Calculated properties

We ran G0W0 with spin-orbit coupling on orthorhombic HgCd$_{2}$SeS$_{2}$ (space group Cmc2$_{1}$) and found that its computed electronic band gap is 1.46 eV. When monoclinic BaIr$_{4}$Se$_{8}$ (space group C2/m) is calculated with r2SCAN, the computed electronic band gap is 1.01 eV. When trigonal In$_{4}$NP$_{2}$As (space group P3m1) (on the lattice of In4NP2Sb) is calculated with HSE06, the computed electronic band gap is 0.00 eV. When tetragonal CsRbK$_{2}$OI$_{2}$ (space group I4mm) is calculated with r²SCAN+rVV10, the computed electronic band gap is 1.76 eV. We ran HSE06 on BeZnO2 (space group I-42d) (+1.5% biaxial strain in the (100) plane, other dimensions held) and found that its computed electronic band gap is 4.46 eV. We ran r²SCAN+rVV10 on Ba2CaUS6 (space group P21/c) and found that its computed electronic band gap is 1.23 eV. We ran HSE06 on orthorhombic NaLiCaBr$_{4}$ (space group Imma) and found that its computed electronic band gap is 5.78 eV. When monoclinic Ra₂CaPaO₆ (space group C2/m, monoclinic) is calculated with HSE06, the computed electronic band gap is 0.00 eV. We ran r²SCAN+rVV10 on monoclinic C$_{12}$H$_{13}$FO$_{4}$ (space group P2$_{1}$) and found that its computed electronic band gap is 3.51 eV. We ran HSE06 on monoclinic TbMoO₄Cl (space group C2/m, monoclinic) (remark: 4f levels left out) and found that its computed electronic band gap is 3.98 eV. We ran r2SCAN on hexagonal Dy$_{3}$Mn$_{3}$Ga$_{2}$Si (space group P-62m) (remark: 4f levels left out) and found that its computed electronic band gap is 0.00 eV. When orthorhombic KNa$_{2}$GaO$_{3}$ (space group Pnma) is calculated with r2SCAN, the computed electronic band gap is 3.32 eV.